First-principles data

* tetragonal Na2MgSiTe4 in I-4: HSE06 hybrid DFT volume of the unit cell (Z = 2) 557.4 Å³, volume per atom 34.84 Å³
* MoReTe4 in P-6m2: r2SCAN+rVV10 volume of the unit cell (6 atoms) 155.8 Å³, volume per atom 25.97 Å³
* PbHfO3 in P4mm: r2SCAN meta-GGA volume of the unit cell (Z = 1) 70.69 Å³
* cubic Ni in Fm-3m: DFT (PBEsol) volume of the unit cell (4 atoms) 41.52 Å³
* tetragonal SrMg8Hg3Zn4S16 in I-4m2: r2SCANh volume of the unit cell (64 atoms) 1473 Å³
* rhombohedral Sb in R-3m: r2SCAN meta-GGA volume of the unit cell (hexagonal axes, 6 atoms) 188.9 Å³
* Nb5Se2 in I4/mmm: rVV10 volume of the unit cell 274.8 Å³, number of formula units Z 2
* orthorhombic In3Al2NAs4 in Imm2: DFT (PBEsol) volume of the unit cell 453.6 Å³, number of formula units Z 2, volume per atom 22.68 Å³